ordered Hg₀.₅Zn₀.₅S (space group No. 26), at a temperature of 300 K / DFT (r2SCAN) / 3rd-order/2nd-order force ratio in percent for thermal displacements with classical statistics: 24 / four-phonon share of heat-carrying phonon scattering in per cent: 27 / percentage contribution of tunneling to thermal conductivity: 6
Ba2ScSbO6 (space group Fm-3m), at 300 K / DFT (r2SCAN) / 3rd-order/2nd-order force ratio in percent for thermal displacements with classical statistics: 15 / four-phonon share of heat-carrying phonon scattering in per cent: 6 / percentage contribution of tunneling to thermal conductivity: 3
La₃AgSnS₇ (space group No. 173), at a temperature of 300 K / DFT (r2SCAN) / 3rd-order/2nd-order force ratio in percent for thermal displacements with classical statistics: 18 / four-phonon share of heat-carrying phonon scattering in per cent: 9 / percentage contribution of tunneling to thermal conductivity: 11
Cu2CoSnSe4 (space group I-42m), at 300 K / DFT (r2SCAN) / 3rd-order/2nd-order force ratio in percent for thermal displacements with classical statistics: 22 / four-phonon share of heat-carrying phonon scattering in per cent: 15 / percentage contribution of tunneling to thermal conductivity: 2
Ca₂VO₃ (space group No. 164), at a temperature of 600 K / r²SCAN+U / 3rd-order/2nd-order force ratio in percent for thermal displacements with classical statistics: 21 / four-phonon share of heat-carrying phonon scattering in per cent: 13 / percentage contribution of tunneling to thermal conductivity: 3
infinite-layer LaNiO₂, at a temperature of 600 K / r²SCAN+U / 3rd-order/2nd-order force ratio in percent for thermal displacements with classical statistics: 26 / four-phonon share of heat-carrying phonon scattering in per cent: 17 / percentage contribution of tunneling to thermal conductivity: 11
Sc₂Se₂S (space group No. 71), at a temperature of 300 K / DFT (r2SCAN) / 3rd-order/2nd-order force ratio in percent for thermal displacements with classical statistics: 18 / four-phonon share of heat-carrying phonon scattering in per cent: 7 / percentage contribution of tunneling to thermal conductivity: 2
CdSeO₃ (cadmium selenite) (space group No. 62), at a temperature of 600 K / DFT (r2SCAN) / 3rd-order/2nd-order force ratio in percent for thermal displacements with classical statistics: 22 / four-phonon share of heat-carrying phonon scattering in per cent: 13 / percentage contribution of tunneling to thermal conductivity: 21
CoV₂S₆ (space group No. 12), at a temperature of 600 K / r²SCAN+rVV10 / 3rd-order/2nd-order force ratio in percent for thermal displacements with classical statistics: 22 / four-phonon share of heat-carrying phonon scattering in per cent: 8 / percentage contribution of tunneling to thermal conductivity: 3
ZnWO₄ (zinc tungstate) (space group No. 15), at a temperature of 300 K / r²SCAN+rVV10 / 3rd-order/2nd-order force ratio in percent for thermal displacements with classical statistics: 14 / four-phonon share of heat-carrying phonon scattering in per cent: 9 / percentage contribution of tunneling to thermal conductivity: 5
ordered In₀.₁₂₅Ga₀.₈₇₅N (space group No. 8), at a temperature of 600 K / DFT (r2SCAN) / 3rd-order/2nd-order force ratio in percent for thermal displacements with classical statistics: 19 / four-phonon share of heat-carrying phonon scattering in per cent: 12
TlGaTe₂ (thallium gallium telluride) (space group No. 140), at a temperature of 300 K / r²SCAN+rVV10 / 3rd-order/2nd-order force ratio in percent for thermal displacements with classical statistics: 21 / four-phonon share of heat-carrying phonon scattering in per cent: 27 / percentage contribution of tunneling to thermal conductivity: 10
SeO2 (space group P42/mbc), at 300 K / r²SCAN+rVV10 / 3rd-order/2nd-order force ratio in percent for thermal displacements with classical statistics: 14 / four-phonon share of heat-carrying phonon scattering in per cent: 15 / percentage contribution of tunneling to thermal conductivity: 12
Li₂GeF₆ (lithium hexafluorogermanate) (space group No. 150), at a temperature of 300 K / DFT (r2SCAN) / 3rd-order/2nd-order force ratio in percent for thermal displacements with classical statistics: 17 / four-phonon share of heat-carrying phonon scattering in per cent: 12 / percentage contribution of tunneling to thermal conductivity: 28
Sc₂Se₃ (scandium(III) selenide) (space group No. 70), at a temperature of 600 K / DFT (r2SCAN) / 3rd-order/2nd-order force ratio in percent for thermal displacements with classical statistics: 25 / four-phonon share of heat-carrying phonon scattering in per cent: 7 / percentage contribution of tunneling to thermal conductivity: 15
Na₄CdP₂ (space group No. 166), at a temperature of 300 K / r²SCAN+rVV10 / 3rd-order/2nd-order force ratio in percent for thermal displacements with classical statistics: 24 / four-phonon share of heat-carrying phonon scattering in per cent: 9 / percentage contribution of tunneling to thermal conductivity: 8